According to PBE, K3Ta2AsSe11 (space group Cc) has a volume of the unit cell of 2047 Å³ and a number of formula units Z of 4.
At the PET-OMat-S (machine-learned potential) level, trigonal Zr2S (space group P-3m1) shows a volume of the unit cell (3 atoms) of 61.04 Å³.
At the SevenNet-l3i5+D3(BJ) (machine-learned potential) level, tetragonal Hf2ZrSiO8 (space group I-4m2) shows a volume of the unit cell of 290.8 Å³ and a number of atoms in the cell of 24.
According to r²SCAN+D4, rhombohedral Cu2TeCl6 (space group R-3) has a volume of the unit cell (hexagonal axes, 27 atoms) of 646.8 Å³ and a volume per atom of 23.95 Å³.
At the r2SCAN level, orthorhombic Sr4Cu3Au (space group Pmm2) shows a volume of the unit cell (8 atoms) of 228.3 Å³ and a volume per atom of 28.54 Å³.
According to OFR2, trigonal CaIn2Ge2 (space group P-3m1) has a volume of the unit cell of 122.9 Å³ and a number of atoms in the cell of 5.
According to PET-MAD-S 1.6 (machine-learned potential), rhombohedral Ta4GaTe3SeS4 (space group R3m) has a volume of the unit cell (hexagonal axes) of 939.9 Å³ and a number of formula units Z of 3.
According to r2SCAN, HgZnSe2 (space group I-42d) has a volume of the unit cell of 413.9 Å³ and a number of atoms in the cell of 16.
At the PBEsol level, tetragonal TiSiC (space group I-4m2) shows a volume of the unit cell of 138.5 Å³ and a number of atoms in the cell of 12.
At the CHGNet 0.3.0 (machine-learned potential) level, tetragonal Bi2FeAlO6 (space group P4/mmm) shows a volume of the unit cell (10 atoms) of 115.6 Å³ and a volume per atom of 11.56 Å³.
At the N12 level, VRuCoGa (space group F-43m) shows a volume of the unit cell (Z = 4) of 199.5 Å³.
According to LDA, ScGaN2 (space group R-3m) has a volume of the unit cell (hexagonal axes) of 121.1 Å³ and a number of formula units Z of 3.
At the r²SCAN+rVV10 level, orthorhombic CsPdIO5 (space group Imma) shows a volume of the unit cell of 497.3 Å³ and a number of atoms in the cell of 32.
At the r2SCAN level, α-BFO shows a volume of the unit cell (hexagonal axes, Z = 6) of 373.4 Å³.
According to r2SCAN, TaNb3Ru4 (space group I4/mmm) has a volume of the unit cell of 252.4 Å³ and a number of atoms in the cell of 16.
At the r2SCAN level, hexagonal ScHf9Ir3Si (space group P63/mmc) shows a volume of the unit cell of 548.8 Å³, a number of formula units Z of 2 and a volume per atom of 19.60 Å³.